DFT results

Sr4Se3S (R-3m), La replacing Sr (La_Sr), site 6c at 0 0 0.38, in the growth that favours it most by r2SCAN+rVV10 with HSE06 band edges (remark: further charges may be stable) → defect formation energy at mid-gap -0.73 eV
InSiP3 (Pnma), vacancy on the In sublattice (V_In), in the growth that favours it most by r2SCAN with HSE06 band edges (remark: further charges may be stable) → defect formation energy at mid-gap 1.21 eV
CsTmZnTe3 (cesium thulium zinc telluride) (Cmcm), vacancy on the Tm sublattice (V_Tm), in the growth that favours it most by r2SCAN+rVV10 with HSE06 band edges (remark: further charges may be stable) → defect formation energy at mid-gap 1.00 eV
2H-silver aluminum oxide, Cl replacing O (Cl_O), in equilibrium with the phases into which the crystal would decompose by r2SCAN with HSE06 band edges (remark: further charges may be stable) → defect formation energy at mid-gap 3.72 eV
Ga3AlP4 (gallium aluminum phosphide) (P-43m), C replacing P (C_P), in the growth that favours it most by r2SCAN with HSE06 band edges → defect formation energy at mid-gap 1.20 eV
luzonite Cu3AsS4, Mn replacing Cu (Mn_Cu), site 4d at 0 0.5 0.25, in the growth that favours it most by r2SCAN with HSE06 band edges (remark: further charges may be stable) → defect formation energy at mid-gap 2.04 eV
cooperite (platinum monosulfide), Pr replacing Pt (Pr_Pt), in the growth that favours it most by r2SCAN with HSE06 band edges (remark: further charges may be stable) → defect formation energy at mid-gap 1.50 eV
MgSeO3 (Pnma), interstitial Li, in the growth that favours it most by r2SCAN with HSE06 band edges (remark: further charges may be stable) → defect formation energy at mid-gap 3.36 eV
Be2RbP3O10 (C2/c), vacancy on the O sublattice (V_O), site 8f at 0.2 0.12 0.6, in the growth that favours it most by r2SCAN with HSE06 band edges (remark: further charges may be stable) → defect formation energy at mid-gap 1.64 eV
La2SnS5 (lanthanum tin sulfide) (Pbam), native S interstitial (S_i), in the growth that favours it most by r2SCAN with HSE06 band edges (remark: further charges may be stable) → defect formation energy at mid-gap 2.07 eV
Al7Sr6O16F (I-42d), antisite O on the F sublattice (O_F), in the growth that favours it most by r2SCAN with HSE06 band edges (remark: further charges may be stable) → defect formation energy at mid-gap 1.19 eV
SrZnSnP2O8 (P-1), La replacing Sr (La_Sr), in the growth that favours it most by r2SCAN with HSE06 band edges → defect formation energy at mid-gap 0.67 eV